Q: What does r2SCAN give for Sr2Cu (space group C2/m)?
A: The unit cell volume is 465.4 Å³ and the number of atoms in the cell is 12.

Q: What does r2SCAN give for Sb2B2PAs3 (space group Cm)?
A: The unit cell volume (Z = 2) is 338.0 Å³ and the volume per atom is 21.13 Å³.

Task: estimate the PET-OMat-S (machine-learned potential) result for Rb2HgTe (space group Fm-3m).
Answer: unit cell volume (16 atoms) 668.8 Å³

Q: What does r2SCAN give for CaPtGe (space group Pnma)?
A: The volume of the conventional unit cell (12 atoms) is 235.3 Å³.

Task: estimate the r2SCAN+rVV10 result for C9H7BrN2O (space group P21/c).
Answer: volume of the unit cell 866.4 Å³, number of atoms in the cell 80 and volume per atom 10.83 Å³

Task: estimate the PBE+U result for Cu3Al3VO8 (space group R-3m).
Answer: volume of the unit cell (hexagonal axes, 45 atoms) 449.6 Å³ and volume per atom 9.990 Å³

Task: estimate the MACE-MPA-0 (machine-learned potential) result for Ba2CaPbTi4O12 (space group I4/mmm).
Answer: unit-cell volume (40 atoms) 505.7 Å³

Q: What does PBEsol give for Pt2Al3 (space group P-3m1)?
A: The volume of the unit cell is 79.32 Å³ and the number of atoms in the cell is 5.

Task: estimate the MACE-MPA-0 (machine-learned potential) result for Pr2TiAlO6 (space group R-3).
Answer: unit-cell volume (hexagonal axes) 348.5 Å³, number of atoms in the cell 30 and volume per atom 11.62 Å³

Task: estimate the MEAM (force field) result for Mn2Fe3Co3 (space group R-3m).
Answer: cell volume V (hexagonal axes) 278.8 Å³, number of formula units Z 3 and volume per atom 11.62 Å³

Q: What does PBE give for CuAl (space group P-6m2)?
A: The unit-cell volume is 27.52 Å³ and the number of formula units Z is 1.

Q: What does r2SCAN+rVV10 give for K3Tl3Bi2 (space group Cmcm)?
A: The volume of the conventional unit cell is 1178 Å³ and the number of atoms in the cell is 32.